Computed values

Task: estimate the r2SCAN+rVV10 result for P₂S₈Sr₃ [R3̄c, No. 167] (temperature: 300 K).
Answer: percentage ratio of third-order to harmonic forces under classical thermal sampling 17, percentage contribution of four-phonon processes to the scattering of heat-carrying phonons 22 and percentage contribution of tunneling to thermal conductivity 31

Task: estimate the r2SCAN result for Ca2TaN3 [Cmc21] (at 600 K).
Answer: percentage ratio of third-order to harmonic forces under classical thermal sampling 20, percentage contribution of four-phonon processes to the scattering of heat-carrying phonons 6 and percentage contribution of tunneling to thermal conductivity 5

Task: estimate the r2SCAN+rVV10 result for MgSe₄Tm₂ spinel (temperature: 300 K).
Answer: percentage ratio of third-order to harmonic forces under classical thermal sampling 20, percentage contribution of four-phonon processes to the scattering of heat-carrying phonons 10 and percentage contribution of tunneling to thermal conductivity 4

Q: What does r2SCAN give for AlO₆ScTe [P3̄1c, No. 163] (temperature: 600 K)?
A: The percentage ratio of third-order to harmonic forces under classical thermal sampling is 17, the percentage contribution of four-phonon processes to the scattering of heat-carrying phonons is 5 and the percentage contribution of tunneling to thermal conductivity is 8.

Q: What does r2SCAN give for NOSe₂Y₃ [C2/m, No. 12] (temperature: 300 K)?
A: The percentage ratio of third-order to harmonic forces under classical thermal sampling is 15, the percentage contribution of four-phonon processes to the scattering of heat-carrying phonons is 10 and the percentage contribution of tunneling to thermal conductivity is 4.

Q: What does r2SCAN+U+rVV10 give for CdI2-type NiO₂ (temperature: 300 K)?
A: The percentage ratio of third-order to harmonic forces under classical thermal sampling is 11, the percentage contribution of four-phonon processes to the scattering of heat-carrying phonons is 3 and the percentage contribution of tunneling to thermal conductivity is 0.00.

Task: estimate the r2SCAN result for BaCuHo₂O₅ [Pnma, No. 62] (temperature: 300 K).
Answer: percentage ratio of third-order to harmonic forces under classical thermal sampling 15, percentage contribution of four-phonon processes to the scattering of heat-carrying phonons 5 and percentage contribution of tunneling to thermal conductivity 10

Task: estimate the r2SCAN result for antifluorite Li₂Te (temperature: 300 K).
Answer: percentage ratio of third-order to harmonic forces under classical thermal sampling 29, percentage contribution of four-phonon processes to the scattering of heat-carrying phonons 14 and percentage contribution of tunneling to thermal conductivity 2

Q: What does r2SCAN+rVV10 give for Bi₂Ge₂Te₅ [R3m, No. 160] (temperature: 300 K)?
A: The percentage ratio of third-order to harmonic forces under classical thermal sampling is 21, the percentage contribution of four-phonon processes to the scattering of heat-carrying phonons is 10 and the percentage contribution of tunneling to thermal conductivity is 6.

Task: estimate the r2SCAN+rVV10 result for As₂BaCaZn [Cmc2₁, No. 36] (temperature: 300 K).
Answer: percentage ratio of third-order to harmonic forces under classical thermal sampling 19, percentage contribution of four-phonon processes to the scattering of heat-carrying phonons 6 and percentage contribution of tunneling to thermal conductivity 5

Q: What does r2SCAN+rVV10 give for Al2SnTe [I-42d] (at 600 K)?
A: The percentage ratio of third-order to harmonic forces under classical thermal sampling is 26, the percentage contribution of four-phonon processes to the scattering of heat-carrying phonons is 25 and the percentage contribution of tunneling to thermal conductivity is 2.

Q: What does r2SCAN give for Bi₂FePdZr₂ [I4̄2d, No. 122] (temperature: 600 K)?
A: The percentage ratio of third-order to harmonic forces under classical thermal sampling is 19, the percentage contribution of four-phonon processes to the scattering of heat-carrying phonons is 6 and the percentage contribution of tunneling to thermal conductivity is 7.

Q: What does r2SCAN+rVV10 give for As₂Sr₂Zn [Cmc2₁, No. 36] (temperature: 300 K)?
A: The percentage ratio of third-order to harmonic forces under classical thermal sampling is 18, the percentage contribution of four-phonon processes to the scattering of heat-carrying phonons is 10 and the percentage contribution of tunneling to thermal conductivity is 12.

Task: estimate the r2SCAN result for CuScSe₃Sr [Cmcm, No. 63] (temperature: 300 K).
Answer: percentage ratio of third-order to harmonic forces under classical thermal sampling 22, percentage contribution of four-phonon processes to the scattering of heat-carrying phonons 12 and percentage contribution of tunneling to thermal conductivity 9

Q: What does r2SCAN+rVV10 give for TaS3 [C2/m] (at 600 K)?
A: The percentage ratio of third-order to harmonic forces under classical thermal sampling is 20, the percentage contribution of four-phonon processes to the scattering of heat-carrying phonons is 8 and the percentage contribution of tunneling to thermal conductivity is 6.

Task: estimate the r2SCAN+U result for CaF₅Fe [P2₁/c, No. 14] (temperature: 300 K).
Answer: percentage ratio of third-order to harmonic forces under classical thermal sampling 20, percentage contribution of four-phonon processes to the scattering of heat-carrying phonons 24 and percentage contribution of tunneling to thermal conductivity 43

Q: What does r2SCAN give for Ca₂O₅SnZn [Cmc2₁, No. 36] (temperature: 600 K)?
A: The percentage ratio of third-order to harmonic forces under classical thermal sampling is 24, the percentage contribution of four-phonon processes to the scattering of heat-carrying phonons is 13 and the percentage contribution of tunneling to thermal conductivity is 28.

Task: estimate the r2SCAN+rVV10 result for CrCuP₂S₆ [P2₁/c, No. 14] (temperature: 600 K).
Answer: percentage ratio of third-order to harmonic forces under classical thermal sampling 23, percentage contribution of four-phonon processes to the scattering of heat-carrying phonons 24 and percentage contribution of tunneling to thermal conductivity 10

Task: estimate the r2SCAN+U result for B₂CaMnO₆ [R3̄, No. 148] (temperature: 300 K).
Answer: percentage ratio of third-order to harmonic forces under classical thermal sampling 13, percentage contribution of four-phonon processes to the scattering of heat-carrying phonons 4 and percentage contribution of tunneling to thermal conductivity 2

Task: estimate the r2SCAN+U result for Mn3CrO6 [R-3] (at 300 K).
Answer: percentage ratio of third-order to harmonic forces under classical thermal sampling 14, percentage contribution of four-phonon processes to the scattering of heat-carrying phonons 7 and percentage contribution of tunneling to thermal conductivity 9

Task: estimate the r2SCAN result for Al₂CrCuS₈Ti₂ [Cm, No. 8] (temperature: 300 K).
Answer: percentage ratio of third-order to harmonic forces under classical thermal sampling 18, percentage contribution of four-phonon processes to the scattering of heat-carrying phonons 5 and percentage contribution of tunneling to thermal conductivity 2

Task: estimate the r2SCAN+rVV10 result for CuIn₅S₄Se₄ [P4̄2m, No. 111] (temperature: 300 K).
Answer: percentage ratio of third-order to harmonic forces under classical thermal sampling 20, percentage contribution of four-phonon processes to the scattering of heat-carrying phonons 19 and percentage contribution of tunneling to thermal conductivity 3

Q: What does r2SCAN give for Ag₂GaS₃ [Cc, No. 9] (temperature: 300 K)?
A: The percentage ratio of third-order to harmonic forces under classical thermal sampling is 25, the percentage contribution of four-phonon processes to the scattering of heat-carrying phonons is 23 and the percentage contribution of tunneling to thermal conductivity is 9.

Task: estimate the r2SCAN+rVV10 result for CmHCl2 [R3m] (at 300 K).
Answer: percentage ratio of third-order to harmonic forces under classical thermal sampling 18, percentage contribution of four-phonon processes to the scattering of heat-carrying phonons 5 and percentage contribution of tunneling to thermal conductivity 0.00